{"compound": "RbIrF7", "space_group": "P-1, no. 2", "method": "r2SCAN", "largest atomic magnetic moment [μB]": 1.05, "spontaneous magnetization [T]": 0.25, "abs(P(EF)) [%]": 100, "energy change from FM to the most stable non-FM ordering [meV per magnetic atom]": 0.0}
{"compound": "CsMn4AsSe3", "space_group": "Amm2, no. 38", "method": "r2SCAN+rVV10", "largest atomic magnetic moment [μB]": 4.01, "spontaneous magnetization [T]": 0.00, "energy change from FM to the most stable non-FM ordering [meV per magnetic atom]": -434}